CuPdF4 (space group P21/c)
functional: r2SCAN + SOC
spin magnetisation: 0.15 T

Mg2Ru5GaSi2 (space group P4/mbm)
functional: r2SCAN + SOC
spin magnetisation: 0.17 T

Fe4AlGe (space group Pmc21)
functional: r2SCAN + SOC
spin magnetisation: 1.53 T

VNiRh2 (space group P4/mmm)
functional: r2SCAN + SOC
spin magnetisation: 0.16 T

Ti3MnPd12 (space group P4/mmm)
functional: r2SCAN + SOC
spin magnetisation: 0.22 T

V4AuC2Sb (space group P-6m2)
functional: r2SCAN + SOC
spin magnetisation: 0.05 T

VCr2Pt9 (space group P4/mmm)
functional: r2SCAN + SOC
spin magnetisation: 0.47 T

CrFeIr6 (space group P4/mmm)
functional: r2SCAN + SOC
spin magnetisation: 0.24 T